{"formula": "Cu3FeS4", "sg": "P21/m", "xc": "DFT-PBE", "magnetic moment [μB/atom]": 0.00}
{"formula": "Cr3O5", "sg": "C2/c", "xc": "PBE+U", "magnetic moment [μB/atom]": 1.00}
{"formula": "double perovskite IrMgPr2O6", "xc": "DFT-r2SCAN", "remark": "4f moments left out; the magnetic order is undecided", "magnetic moment [μB/atom]": 0.10}
{"formula": "double perovskite IrFeLa2O6", "xc": "DFT-r2SCAN", "magnetic moment [μB/atom]": 0.00}
{"formula": "PtMoCa", "sg": "F-43m", "xc": "DFT-PBE", "magnetic moment [μB/atom]": 0.00}
{"formula": "LaSbPo", "sg": "P21/m", "xc": "r2SCAN+rVV10", "magnetic moment [μB/atom]": 0.00}
{"formula": "MgCuLuS3", "sg": "Cmcm", "xc": "DFT-r2SCAN", "magnetic moment [μB/atom]": 0.00}
{"formula": "AlTlSe2", "sg": "I4/mcm", "xc": "HSE06+D3", "magnetic moment [μB/atom]": 0.00}